Compound	Symmetry	Method	Result
YIr₆Ge₃Si	No. 187	r2SCAN	first-neighbor distance r(Ir–Si) 2.43 Å; first-neighbor distance r(Ir–Ge) 2.44 Å; first-neighbor distance r(Y–Ge) 3.07 Å
ordered Cs₁.₅K₀.₅NaAs	No. 156	r²SCAN+rVV10	first-neighbor distance r(Na–As) 3.11 Å; first-neighbor distance r(K–Na) 3.53 Å; first-neighbor distance r(Cs–Na) 3.65 Å; first-neighbor distance r(Cs–As) 3.66 Å
Ni₂FeGe	No. 216	r2SCAN	first-neighbor distance r(Ni–Fe) 2.46 Å; first-neighbor distance r(Ni–Ge) 2.46 Å; Ni–Ni nearest-neighbor distance 2.46 Å
KCuOsCl₆	No. 5	r²SCAN+rVV10	first-neighbor distance r(Os–Cl) 2.32 Å; first-neighbor distance r(Cu–Cl) 2.35 Å; first-neighbor distance r(K–Cl) 3.05 Å
TaCoSi	No. 62	r2SCAN	first-neighbor distance r(Co–Si) 2.27 Å; first-neighbor distance r(Ta–Si) 2.61 Å
LaCrC₂	No. 38	r2SCAN	C–C nearest-neighbor distance 1.43 Å; first-neighbor distance r(Cr–C) 2.01 Å; first-neighbor distance r(La–C) 2.74 Å
PdAu₃Al₂	No. 12	r2SCAN	first-neighbor distance r(Pd–Al) 2.56 Å; first-neighbor distance r(Au–Al) 2.60 Å
Sc₆Ru₅Cu	No. 71	r2SCAN	first-neighbor distance r(Sc–Ru) 2.74 Å; first-neighbor distance r(Sc–Cu) 2.80 Å
Ba₆Bi₂ON	No. 225	r²SCAN+rVV10	first-neighbor distance r(Ba–N) 2.71 Å; first-neighbor distance r(Ba–O) 2.75 Å; first-neighbor distance r(Ba–Bi) 3.86 Å
Y₂MgPd₃Ge₄	No. 115	r2SCAN	first-neighbor distance r(Pd–Ge) 2.44 Å; first-neighbor distance r(Mg–Ge) 2.64 Å; first-neighbor distance r(Y–Ge) 3.09 Å
V₄RuGa	No. 123	r2SCAN	V–V nearest-neighbor distance 2.56 Å; first-neighbor distance r(V–Ru) 2.62 Å; first-neighbor distance r(V–Ga) 2.64 Å
RhPt₆Sn	No. 123	r2SCAN	Pt–Pt nearest-neighbor distance 2.77 Å; first-neighbor distance r(Rh–Pt) 2.77 Å; first-neighbor distance r(Pt–Sn) 2.81 Å
Y8Ge3PS4	R-3m	r2SCAN	first-neighbor distance r(Y–Ge) 2.83 Å; first-neighbor distance r(Y–P) 2.83 Å; first-neighbor distance r(Y–S) 2.87 Å
CaLuAl₃O₇	No. 4	r2SCAN	first-neighbor distance r(Al–O) 1.73 Å; first-neighbor distance r(Lu–O) 2.24 Å; first-neighbor distance r(Ca–O) 2.36 Å
Mg15Bi	P-6m2	r2SCAN	Mg–Mg nearest-neighbor distance 3.15 Å; first-neighbor distance r(Mg–Bi) 3.20 Å
GdCuO₃	No. 167	r2SCAN	first-neighbor distance r(Cu–O) 1.94 Å; first-neighbor distance r(Gd–O) 2.28 Å
Sc₅IrPt₂In₂	No. 127	r2SCAN	first-neighbor distance r(Sc–Pt) 2.67 Å; first-neighbor distance r(Sc–Ir) 2.78 Å; first-neighbor distance r(Pt–In) 3.06 Å
K₄CeU₃S₈	No. 166	r²SCAN+rVV10	first-neighbor distance r(U–S) 2.83 Å; first-neighbor distance r(Ce–S) 2.86 Å; first-neighbor distance r(K–S) 3.17 Å
CaMgS₂	No. 63	r2SCAN	first-neighbor distance r(Mg–S) 2.41 Å; first-neighbor distance r(Ca–S) 2.70 Å
CaYRhPt	No. 216	r2SCAN	first-neighbor distance r(Ca–Pt) 2.97 Å; first-neighbor distance r(Ca–Rh) 2.97 Å; first-neighbor distance r(Y–Rh) 2.97 Å
C₁₅H₁₄N₄O₅	No. 2	r²SCAN+rVV10	first-neighbor distance r(H–O) 1.01 Å; first-neighbor distance r(H–N) 1.03 Å; first-neighbor distance r(C–H) 1.08 Å; first-neighbor distance r(C–O) 1.22 Å; first-neighbor distance r(C–N) 1.28 Å; C–C nearest-neighbor distance 1.38 Å
In2TeS4	I4/m	r²SCAN+rVV10	first-neighbor distance r(In–S) 2.50 Å; first-neighbor distance r(Te–S) 2.70 Å
La3Al2Ge2	C2/m	r2SCAN	first-neighbor distance r(Al–Ge) 2.48 Å; first-neighbor distance r(La–Ge) 3.13 Å
CaEuV₂O₈	No. 119	r2SCAN	first-neighbor distance r(V–O) 1.71 Å; first-neighbor distance r(Eu–O) 2.34 Å; first-neighbor distance r(Ca–O) 2.36 Å
SnMo6Te6	C2/m	r²SCAN+rVV10	Mo–Mo nearest-neighbor distance 2.62 Å; first-neighbor distance r(Mo–Te) 2.80 Å; first-neighbor distance r(Sn–Te) 3.10 Å
KErMgCl₆	No. 163	r²SCAN+rVV10	first-neighbor distance r(Mg–Cl) 2.51 Å; first-neighbor distance r(Er–Cl) 2.61 Å; first-neighbor distance r(K–Cl) 3.08 Å
MgIrIn	No. 70	r2SCAN	first-neighbor distance r(Mg–Ir) 2.66 Å; first-neighbor distance r(Ir–In) 2.70 Å
AlGeBr₅	No. 9	r²SCAN+rVV10	first-neighbor distance r(Al–Br) 2.27 Å; first-neighbor distance r(Ge–Br) 2.34 Å
ScHf3Al8	P3m1	r2SCAN	Al–Al nearest-neighbor distance 2.56 Å; first-neighbor distance r(Hf–Al) 3.07 Å; first-neighbor distance r(Sc–Al) 3.08 Å
MgIrGe₂	No. 63	r2SCAN	first-neighbor distance r(Ir–Ge) 2.56 Å; first-neighbor distance r(Mg–Ir) 2.65 Å
Pr₂Ni₇P₄	No. 31	r2SCAN	first-neighbor distance r(Ni–P) 2.13 Å; first-neighbor distance r(Pr–P) 2.95 Å
Ra₂NiCoS₄	No. 99	r2SCAN	first-neighbor distance r(Co–S) 2.30 Å; first-neighbor distance r(Ni–S) 2.32 Å; first-neighbor distance r(Ra–S) 3.23 Å